First-principles data

Crystal, Functional, Remark, Result
bilayer of SnPS3, r²SCAN+rVV10, this method failed a lab check: work of separation, separation energy per unit area 0.216 J/m2
Mg(0001) on top of Sb(0001), r²SCAN+rVV10, -, work of separation per unit area 0.632 J/m2; closest atomic contact across the interface 2.85 angstrom; interfacial contact potential -0.398 eV
"Nb(110) on top of cubic C(100), lattice match 3", r²SCAN+rVV10, this method failed a lab check: work of separation, work of separation per unit area 4.85 J/m2
"Al(111) on top of SrGeO3(11-1), lattice match 2", r²SCAN+rVV10, this method failed a lab check: work of separation, work of separation per unit area 0.632 J/m2
P-3m1 CaMg2Bi2(0001) on P4/nmm NdSF(001), r²SCAN+rVV10, -, work of separation per unit area 0.76 J/m2; closest atomic contact across the interface 2.50 angstrom
P6/mmm YB2(11-20) on I-42d AgInS2(110), r²SCAN+rVV10, this method failed a lab check: work of separation, work of separation per unit area 2.12 J/m2
Co(0001) on top of CaCO3(10−14), r²SCAN+rVV10, this method failed a lab check: a work of adhesion's change between two substrates, interface separation energy 0.75 J/m2; work of adhesion (capped at twice the metal surface energy) 0.75 J/m2; equilibrium contact angle 135 °
WSe2(0001) on top of As2Se3(010), r²SCAN+rVV10, -, work of separation per unit area 0.291 J/m2; closest atomic contact across the interface 3.29 angstrom; interface dipole potential step ΔV -0.0390 eV
Ar(110) on top of CaSnF6(01-12), r²SCAN+rVV10, -, work of separation per unit area 0.128 J/m2; closest atomic contact across the interface 3.28 angstrom; interface dipole potential step ΔV 0.229 eV
BaMoO3(100) on top of Ni3Sn4(001), r²SCAN+rVV10, -, work of separation per unit area 1.68 J/m2; closest atomic contact across the interface 1.91 angstrom; interfacial contact potential -1.13 eV
TmTl(110) on top of body-centered cubic W(110), r²SCAN+rVV10, -, work of separation per unit area 3.40 J/m2; closest atomic contact across the interface 2.91 angstrom; interfacial contact potential -1.06 eV
Cu(111) on top of BP(110), r²SCAN+rVV10, this method failed its lab check, interface separation energy 2.36 J/m2; work of adhesion (capped at twice the metal surface energy) 2.36 J/m2; equilibrium contact angle 74 °
"Ti2N(210) on top of body-centered cubic W(100), lattice match 3", r²SCAN+rVV10, -, work of separation per unit area 5.33 J/m2; closest atomic contact across the interface 2.08 angstrom; interfacial contact potential -0.300 eV
Nb5Si3(100) on top of Ir3Si(001), r²SCAN+rVV10, -, work of separation per unit area 5.76 J/m2; closest atomic contact across the interface 2.37 angstrom; interfacial contact potential -0.78 eV
Ta2C(0001) on top of CaMoO4(101), r²SCAN+rVV10, this method failed a lab check: work of separation, work of separation per unit area 1.86 J/m2
Pm-3m BaMoO3(111) on I4/mmm VNi3(112), r²SCAN+rVV10, -, work of separation per unit area 3.14 J/m2; closest atomic contact across the interface 2.26 angstrom; interfacial contact potential -1.20 eV
GeSb2Te4(0001) on top of TlInTe2(100), r²SCAN+rVV10, -, work of separation per unit area 0.23 J/m2; closest atomic contact across the interface 3.71 angstrom; interface dipole potential step ΔV 0.01 eV
V(110) on top of LaScO3(100), r²SCAN+rVV10, this method failed a lab check: a work of adhesion's change between two substrates, interface separation energy 2.46 J/m2; work of adhesion (capped at twice the metal surface energy) 2.46 J/m2; equilibrium contact angle 99.0 °
ZrS(001) on top of SrZnF4(001), r²SCAN+rVV10, this method failed a lab check: work of separation, work of separation per unit area 0.615 J/m2
CuZn(110) on top of β-silicon nitride-structured Si3N4(0001), r²SCAN+rVV10, this method failed its lab check, interface separation energy 1.65 J/m2; work of adhesion (capped at twice the metal surface energy) 1.65 J/m2; equilibrium contact angle 89 °
PtIn2(111) on top of Ta2AlC(0001), r²SCAN+rVV10, -, work of separation per unit area 2.99 J/m2; closest atomic contact across the interface 2.77 angstrom; interfacial contact potential -0.99 eV
Re(0001) on top of Li3PO4(110), r²SCAN+rVV10, this method failed a lab check: a work of adhesion's change between two substrates, interface separation energy 0.730 J/m2; work of adhesion (capped at twice the metal surface energy) 0.728 J/m2; equilibrium contact angle 141 °
ZnGa2O4(111) on top of ZnO(11-20), r²SCAN+rVV10, -, work of separation per unit area 1.90 J/m2; closest atomic contact across the interface 1.79 angstrom; interface dipole potential step ΔV -0.911 eV
YPt2(100) on top of NbGa3(001), r²SCAN+rVV10, -, work of separation per unit area 3.34 J/m2; closest atomic contact across the interface 2.57 angstrom; interfacial contact potential -0.213 eV